With GGA-PBEsol, we obtain for ZnNiCoO$_{4}$ (Imma) (at p = 5 GPa) an electronic DOS in a window of about ±0.4 eV centered on the Fermi energy of 0.341 states/eV per atom, a spin polarization around the Fermi energy of 67.37 % and a largest single-site spin moment (m$_{max}$) of 0.786 μ_B.
Calculations on a slab cut parallel to the (100) plane of Al$_{2}$GaV$_{5}$ (thickness ≈ 9 Å, indexed as {110} in the underlying tetragonal cell, Zn substituted for the outermost Al) with LDA yield a workfunction of 4.64 eV.
Calculations on C$_{14}$H$_{20}$Br$_{3}$IN$_{2}$ (C2/c) with HSE06 yield a calculated E$_{g}$ (direct) of 3.53 eV, a calculated band-gap energy (incl. SOC) of 3.34 eV and a calculated min. direct gap (incl. SOC) of 3.35 eV.
With r²SCAN, we obtain for Zn5GaAl2 (Immm) a 3p orbital population per Al atom (occupied states) of 2.9 and an E$_{F}$-referenced center of mass of the occupied Al 3p partial DOS of -4.30 eV.
Calculations on MnCrCaP$_{2}$ (I$\bar{4}$m2) with PET-OMat-S (machine-learned potential) yield a lowest ω$_{opt}$(Γ) (< 0 if imaginary) of 172.8 cm-1.
Calculations on Co$_{5}$Mn$_{6}$Cr (Cmmm) with r²SCAN yield an electric field gradient V$_{zz}$ at Cr of -0.19 ×10²¹ V/m², an asymmetry parameter of the electric field gradient at Cr of 0.71, a Cr quadrupolar coupling constant C$_{Q}$ (absolute value) of 0.672 MHz and a highest NQR transition frequency for Cr of 0.363 MHz.
Calculations on NpP$_{2}$S$_{6}$ (P4$_{2}$/m) with r2SCAN+rVV10 shifted to the HSE06 gap yield a calculated absorption onset energy minus bandgap of 0.16 eV, an E$_{onset}$ (direct absorption, α = 10/μm) of 2.53 eV, a direct contribution to the absorption coefficient at 589 nm of 2.0 per μm and an ideal solar conversion efficiency of a 0.5 micron thick PV cell without phonon-assisted absorption of 22.5 %.
Calculations on the point defect H$_\text{i}$ in 2H-SiC with r2SCAN with HSE06 band edges yield a ZPL of the conduction-band-to-defect transition (initial charge state 0) of 1.86 eV, a reorganisation energy λ for electron capture by a centre of charge 0 of 0.65 eV, a ⟨ħω⟩ (e⁻ capture, initial q = 0) of 92 meV, a lower bound to the Huang-Rhys S factor for electron capture at a centre in charge state 0 of 7.1, a classical CC-diagram barrier to nonradiative electron trapping by a defect of charge 0 of 0.56 eV and a luminescence peak if a centre of charge 0 captures an electron radiatively of 1.21 eV.
With r2SCAN+rVV10, we obtain for TlCeMgS3 (Pnma) an electric field gradient V$_{zz}$ at Tl of -6.51 ×10²¹ V/m², an asymmetry parameter of the electric field gradient at Tl of 0.16, an electric field gradient V$_{zz}$ at Mg of 1.41 ×10²¹ V/m², an asymmetry parameter of the electric field gradient at Mg of 0.40, a Mg quadrupolar coupling constant C$_{Q}$ (absolute value) of 6.77 MHz and a highest NQR transition frequency for Mg of 1.97 MHz.
With r²SCAN, we obtain for ZnPd$_{4}$MgSc$_{2}$ (R$\bar{3}$m) a K$_{0}$ of 122 GPa.
With r2SCAN+U, we obtain for Sr3Ni2O5 (Immm) (at 300 K) an a-axis κ$_{ph}$ within one 100 nm crystallite of 4.4 W/m-K, a lattice contribution to the thermal conductivity along b within one grain of size 100 nm of 6.8 W/m-K and a κ$_{L}$ ∥ c (within one 100 nm grain) of 3.1 W/m-K.
Calculations on Zr4Nb2Ga3C3 (C2/c) with r²SCAN yield an electric field gradient V$_{zz}$ at Nb of 2.78 ×10²¹ V/m², an asymmetry parameter of the electric field gradient at Nb of 0.33, a Nb quadrupolar coupling constant C$_{Q}$ (absolute value) of 21.5 MHz and a highest NQR transition frequency for Nb of 3.55 MHz.
Calculations on glassy Si$_{66}$C$_{34}$ (2.531 g/cc) with r2SCAN+rVV10 (remark: a learned potential made the glass; this method failed its lab check; its conductivities tend to be low) yield an Allen-Feldman thermal conductivity at 100 K of 0.422 W/m-K, an Allen-Feldman thermal conductivity at 150 K of 0.620 W/m-K, an Allen-Feldman thermal conductivity at 200 K of 0.747 W/m-K, an Allen-Feldman thermal conductivity at 250 K of 0.828 W/m-K, an Allen-Feldman thermal conductivity at 400 K of 0.944 W/m-K and an Allen-Feldman thermal conductivity at 500 K of 0.977 W/m-K.
Calculations on FeSbTe (P21/c) with r²SCAN yield a 5s orbital population per Te atom (occupied states) of 1.8, a tellurium 5s band centre (filled states only, valence band top at zero) of -11.57 eV, a 5p orbital population per Te atom (occupied states) of 4.2 and a tellurium 5p band centre (filled states only, valence band top at zero) of -3.42 eV.
With r²SCAN, we obtain for HfAsTe (Immm) an elastic modulus c$_{11}$ of 158 GPa, an elastic modulus c$_{12}$ of 30.0 GPa, an elastic modulus c$_{13}$ of 62.5 GPa, an elastic modulus c$_{22}$ of 159 GPa, an elastic modulus c$_{23}$ of 46.1 GPa and an elastic modulus c$_{33}$ of 176 GPa.
Calculations on La3InTe6 (Cmc21) with r2SCAN+rVV10 yield an elastic modulus c$_{11}$ of 74.7 GPa, an elastic modulus c$_{12}$ of 25.2 GPa, an elastic modulus c$_{13}$ of 27.2 GPa, an elastic modulus c$_{22}$ of 62.3 GPa, an elastic modulus c$_{23}$ of 22.1 GPa and an elastic modulus c$_{33}$ of 68.8 GPa.
Calculations on YRhZnSi2 (I-4m2) with r²SCAN yield a 4d orbital population per Y atom (occupied states) of 2.3, an E$_{F}$-referenced center of mass of the occupied Y 4d partial DOS of -2.68 eV, a 4d orbital population per Rh atom (occupied states) of 8.5, an E$_{F}$-referenced center of mass of the occupied Rh 4d partial DOS of -2.80 eV, a 3d orbital population per Zn atom (occupied states) of 9.9 and an E$_{F}$-referenced center of mass of the occupied Zn 3d partial DOS of -7.81 eV.
Calculations on CmClF$_{2}$ (Cmcm) with r²SCAN yield a ΔE$_{hull}$ of 0.0 meV atom⁻¹, a cohesion energy of 5.41 eV/atom, a density of 7.72 g cm⁻³, a net magnetisation of 7 μB per formula unit and a SOC-corrected formation energy of -3.675 eV/atom.
Calculations on Mn$_{3}$MgLa$_{4}$O$_{12}$ (P$\bar{1}$) with HSE06 yield a calculated band gap of 0.00 eV.
With HSE06, we obtain for UGaCl$_{5}$ (C2/c) a calculated band gap of 2.95 eV.
With r2SCAN+rVV10, we obtain for SnPbMg$_{2}$S$_{4}$ (Pmm2) a calculated smallest direct gap of 1.263 eV.
With r²SCAN, we obtain for the point defect Sn$_\text{Al}$ in AlIr$_{3}$V$_{2}$ (P4/mmm) (sublattice concentration 1/4) a substitution energy E$_{sub}$ of 2.59 eV.
With r²SCAN, we obtain for Na$_{3}$SbS$_{4}$ (I$\bar{4}$3m) (remark: without LO-TO splitting) an ω$_{max}$(Γ) of 377 cm-1.
With r²SCAN, we obtain for PdRh$_{2}$Y$_{4}$ (R$\bar{3}$m) an unscreened plasma energy of the conduction electrons of 4.07 eV, an unscreened plasma energy (minimum over polarisation directions) of 3.95 eV, an energy of the lowest plasmon mode of 11.32 eV, a plasmonic quality factor −ε$_{1}$/ε$_{2}$ at 633 nm of 0.26, an absorptance averaged over the solar spectrum in the opaque limit of 45 % and a daylight transmittance of a 10 nm film of 34 %.